DFT results

With r2SCAN meta-GGA, we obtain for the (01-12) rhombohedral CaF6Pd surface in R-3, rhombohedral a surface ionization potential (IP) of 8.9 eV.
With r²SCAN+U, we obtain for the (01-12) rhombohedral Cl18Nb6Rb2V surface in R-3, rhombohedral (top layer Rb, then Cl, from the bulk band edges) a surface ionization potential (IP) of 4.4 eV.
With HSE06 hybrid DFT, we obtain for the (021) orthorhombic Fe4O11Sr4 surface in Cmmm, orthorhombic (top layer O, then Fe4O5, from the bulk band edges) a surface ionization potential (IP) of 6.7 eV.
With r2SCAN meta-GGA, we obtain for the (001) orthorhombic Ag2O4Se surface in Fddd, orthorhombic (top layer 2 O, then Ag2Se, from the bulk band edges) a surface ionization potential (IP) of 6.7 eV.
With HSE06 hybrid DFT, we obtain for the (001) surface of SrTi2O5 in Cmcm (ending in half a plane of SrO over O, from the bulk band edges) a surface ionization potential (IP) of 5.7 eV.
Calculations on the (110) tetragonal Se4Sr5Te surface in I4/m, tetragonal (top layer SrSe, then SrSe and SrSe, from the bulk band edges) with r²SCAN+rVV10 yield a surface ionization potential (IP) of 4.7 eV.
With r²SCAN+U, we obtain for the (110) surface of Ba2MnTaO6 in I4/mmm (ending in Ba2O2 over MnTaO4, from the bulk band edges) a surface ionization potential (IP) of 2.7 eV.
With r²SCAN+rVV10, we obtain for the (10-10) rhombohedral Ag3Te3Y surface in R-3, rhombohedral (top layer half a plane of Ag3Te3Y, then Ag3Te3Y, from the bulk band edges) a surface ionization potential (IP) of 4.9 eV.
With rSCAN, we obtain for a substitutional bismuth impurity at the germanium site (BiGe) in a sheet of AlGe2O6Ta (1 in every 6 substituted) (remark: doubtful) an ionization potential (IP) of 3.7 eV.
With SG4, we obtain for the (001) tetragonal Cl4SrZn surface in I41/a, tetragonal (film 3.6 angstroms in thickness) a surface ionization potential (IP) of 7.3 eV.
With r2SCAN meta-GGA, we obtain for the (011) orthorhombic La3N2Sb surface in Pmmn, orthorhombic (top layer Sb, then 2 La, from the bulk band edges) a surface ionization potential (IP) of 2.5 eV.
Calculations on the (100) B-type O3Y2 surface (top layer O, then Y, from the bulk band edges) with r2SCAN meta-GGA yield a surface ionization potential (IP) of 5.6 eV.